First-principles data

crystal & symmetry & method & remark & result \\
\hline
AlBr$_{4}$NbSe$_{4}$ & P$\bar{1}$ & DFT-HSE06 & - & calculated least direct gap 0.53 eV \\
Ag$_2$PrTlTe$_3$ & R3m & DFT-HSE06 & 4f levels left out & calculated least direct gap 1.48 eV \\
Mn$_{2}$N$_{4}$Zr & Fd$\bar{3}$m & DFT-r2SCAN & - & calculated least direct gap 1.30 eV \\
Ge$_{2}$InNaO$_{6}$ pyroxene & - & DFT-HSE06 & - & calculated least direct gap 4.58 eV \\
ClS$_{3}$ & C2 & r2SCAN+D4 & - & calculated least direct gap 2.35 eV \\
La$_{2}$O$_{6}$TiV & R$\bar{3}$ & DFT-r2SCAN & - & calculated least direct gap 0.77 eV \\
BaO$_{6}$Sr$_{5}$ & Cmmm & DFT-HSE06 & - & calculated least direct gap 4.01 eV; density 5.21 g/cm³; energy above competing phases 23 meV/atom \\
Ba$_{2}$O$_{5}$PdTi & Pmm2 & DFT-HSE06 & - & calculated least direct gap 2.01 eV \\